DFT results

formula; space group; theory; result
Zn₄AuPd; No. 12; r²SCAN; "imaginary part of the interband dielectric function at 0.5 eV 70; imaginary part of the interband dielectric function at 0.75 eV 43; imaginary part of the interband dielectric function at 1 eV 33; imaginary part of the interband dielectric function at 1.25 eV 26; imaginary part of the interband dielectric function at 1.5 eV 15; imaginary part of the interband dielectric function at 2 eV 11"
Al₃Ta₅B; No. 193; r²SCAN; "small-sphere absorption in water over the 400–700 nm range 13 μm²/μm³; small-sphere absorption in water over the 700–1350 nm range 4.6 μm²/μm³"